Calculated properties

Ba5 In1 (P4/mmm) | optPBE-vdW | cell volume V 325.4 Å³ | number of formula units Z 1
La4Ni3O10 (I4/mmm) | r2SCAN | cell volume V (34 atoms) 409.7 Å³
Pd1 Ru5 V4 (P4/mmm) | r2SCAN | cell volume V 136.8 Å³ | number of atoms in the cell 10
Rb1 Sb1 Zn1 (F-43m) | PET-OMat-S (machine-learned potential) | cell volume V (12 atoms) 387.2 Å³ | volume per atom 32.27 Å³
NbVMo2 (Imm2) | HSE12s | cell volume V 122.4 Å³ | number of atoms in the cell 8
TaWV2Ge2 (P4mm) | optB88-vdW | cell volume V 90.91 Å³ | number of formula units Z 1 | volume per atom 15.15 Å³
Ag1 Ca3 (Pm-3m) | r2SCAN | cell volume V (Z = 1) 128.3 Å³
B3 O6 Sb1 (Pa-3) | r2SCAN | cell volume V 1444 Å³ | number of atoms in the cell 80 | volume per atom 18.05 Å³
C12H16N2O6S2 (P21/c) | r2SCAN+rVV10 | cell volume V 741.0 Å³ | number of formula units Z 2
Ca1 Cu1 F6 (R-3m) | r2SCAN | cell volume V (hexagonal axes, Z = 3) 273.4 Å³ | volume per atom 11.39 Å³
S6 Sc1 Y3 (P2_1/m) | r2SCAN+rVV10 | cell volume V (Z = 2) 439.2 Å³
cubic ZnIn2S4 (Fd-3m) | PBEsol | cell volume V (56 atoms) 1184 Å³
Co1 Ir2 Ni1 (I-4m2) | r2SCAN | cell volume V 98.22 Å³ | number of formula units Z 2
Rb2Ag2CdHgSe4 (C222) | HSE06 | cell volume V (20 atoms) 565.7 Å³
O5 S1 Sn1 (C2/c) | r2SCANh | cell volume V 366.8 Å³ | number of atoms in the cell 28
MgY2HfO6 (R-3) | SevenNet-l3i5 (machine-learned potential) | cell volume V (hexagonal axes, Z = 3) 388.7 Å³ | volume per atom 12.96 Å³
rhombohedral caesium germanium bromide | vdW-DF3-opt2 | cell volume V (hexagonal axes) 513.9 Å³ | number of atoms in the cell 15
O2 Sr1 Ta1 (C2/m) | PBEsol (remark: doubtful: it relaxed to a cell whose proportions differ from the given one's by over 8%) | cell volume V (Z = 2) 103.6 Å³
Ba1 Ca1 O6 Zr2 (P4/mmm) | PBE | cell volume V 146.7 Å³ | number of formula units Z 1
layered perovskite lanthanum dititanate (P2_1) | AM05 | cell volume V (Z = 4) 551.8 Å³
SeS (P4/nmm) | r2SCAN+rVV10 | cell volume V (4 atoms) 98.68 Å³
C4 Cu1 Ti6 (Cmcm) | r2SCAN | cell volume V (44 atoms) 515.7 Å³
Y3Ag3Ga8 (Immm) | r2SCAN | cell volume V (Z = 2) 525.8 Å³ | volume per atom 18.78 Å³
Hf1 In3 Zr12 (P4/mmm) | r2SCAN | cell volume V 361.3 Å³ | number of formula units Z 1 | volume per atom 22.58 Å³
HgZnTe2 (R3m) | PBE+D3(BJ)+U | cell volume V (hexagonal axes) 376.5 Å³ | number of formula units Z 3
Ge1 Sb2 Se2 Te2 (I-4m2) | PET-OMAD-S (machine-learned potential) | cell volume V 399.4 Å³ | number of formula units Z 2
NaCl-type caesium fluoride | LDA | cell volume V (8 atoms) 195.8 Å³ | volume per atom 24.47 Å³
C1 Mo1 N3 Ti3 (R3m) | PBEsol | cell volume V (hexagonal axes, 24 atoms) 229.2 Å³
Cu1 F1 Na1 O4 S1 (C2/c) | r2SCAN+U | cell volume V (32 atoms) 370.9 Å³ | volume per atom 11.59 Å³
Fe3 Ni1 (P6_3/mmc) | PBEsol (remark: not the ground state) | cell volume V 80.95 Å³ | number of formula units Z 2 | volume per atom 10.12 Å³
NaSrAlP2 (P21/c) | PBE | cell volume V (Z = 4) 468.6 Å³
In2 N1 P1 (P-3m1) | rev-vdW-DF2 | cell volume V 67.89 Å³ | number of formula units Z 1